## SnGe5S2Te4 [Cm]
PET-MAD-S 1.6 (machine-learned potential) results
unit cell volume: 643.3 Å³
number of formula units Z: 2
volume per atom: 26.80 Å³

## Yb2FeH6 [Fm-3m]
r²SCAN results
unit cell volume (Z = 4): 328.7 Å³

## AcCl3 [P63/m]
PET-OMat-S (machine-learned potential) results
unit cell volume (Z = 2): 237.6 Å³
volume per atom: 29.70 Å³

## ordered Ge₀.₃₇₅Si₀.₆₂₅ [No. 25]
PBEsol results
unit cell volume (8 atoms): 168.8 Å³

## ordered In₀.₅Ga₂.₅Te₂ [No. 8]
MACE-MPA-0 (machine-learned potential) results
unit cell volume (20 atoms): 535.5 Å³

## Al₁₂Cu₇Ba₂ [No. 174]
r²SCAN results
unit cell volume: 360.4 Å³
number of formula units Z: 1

## NiCr₂O₄ (nickel chromite) [No. 166]
r2SCAN+U results
unit cell volume (hexagonal axes, 42 atoms): 433.9 Å³

## 4H-Cu [P63/mmc]
GFN1-xTB (tight binding) results
unit cell volume (4 atoms): 55.98 Å³